Computed values

With DFT-r2SCAN, we obtain for Cm₂SiO₄(CO₃) (P-1) an average Bader volume of Cm of 16.6 Å3, an avg. Bader vol. (Si) of 2.8 Å3, an avg. Bader vol. (C) of 2.7 Å3 and an avg. Bader vol. (O) of 13.5 Å3. Calculations on LaHTe₂ (P2₁/m) with BLYP yield a volume per atom of 33 Å3/atom. Calculations on PrScPt4 (F-43m) (element: Sc) with a learned potential, harmonic, on a structure that the potential relaxed and DFT didn't yield a minimum optical mode frequency at Γ from a machine-learning force field (MLFF, imaginary modes negative) of -8 cm^-1, a highest zone-centre mode wavenumber from an ML force field neglecting LO/TO splitting of 245 cm^-1, a lowest phonon frequency at cell-doubling wavevectors from a machine-learning potential (negative if imaginary) of -15 cm^-1, a largest imaginary phonon frequency from a machine-learning potential (given as negative, 0 if none) of -15 cm^-1 and a maximum phonon frequency (machine-learning potential) of 245 cm^-1. With HSE06 with spin–orbit coupling, we obtain for conduction electrons in CuPtAsS₂ (Cmc2₁) a S at carrier concentration 1e+18 cm⁻³ and T = 900 K of -67 μV K⁻¹, a S at carrier concentration 1e+19 cm⁻³ and T = 900 K of -280 μV K⁻¹, a S at carrier concentration 1e+20 cm⁻³ and T = 900 K of -286 μV K⁻¹ and a S at carrier concentration 1e+21 cm⁻³ and T = 900 K of -147 μV K⁻¹.